Computed values

[PET-OMAD-S (machine-learned potential)] ordered Hg0.5Zn0.5Te in P3m1, trigonal: lowest q = 0 optical phonon frequency ν_opt (minus sign if imaginary) = 24.40 cm⁻¹
[DFT-PBEsol] ordered Ga0.5In0.5P in P3m1, trigonal: lowest q = 0 optical phonon frequency ν_opt (minus sign if imaginary) = 59.87 cm⁻¹, direction-averaged lattice contribution to the thermal conductivity at 300 K = 41.44 W/(m·K), lattice thermal conductivity κ⊥ (normal to c) at 300 K = 42.72 W/(m·K), c-axis lattice thermal conductivity at 300 K = 38.88 W/(m·K), isotopically pure lattice thermal conductivity κ_pure at 300 K, averaged over x, y and z = 42.54 W/(m·K)
[DFT (r2SCAN)] hexagonal molybdenum monophosphide: lowest q = 0 optical phonon frequency ν_opt (minus sign if imaginary) = 398.9 cm⁻¹, phonon contribution to the basal-plane electrical resistivity at 300 K = 12.53 micro-ohm cm, e-ph resistivity at 300 K (I ∥ c) = 9.092 micro-ohm cm, electron-phonon coupling constant λ = 0.278, electronic mean free path ℓ at 300 K = 10.64 nm
[EAM (force field)] B2 NiAl in Pm-3m: lowest q = 0 optical phonon frequency ν_opt (minus sign if imaginary) = 272.2 cm⁻¹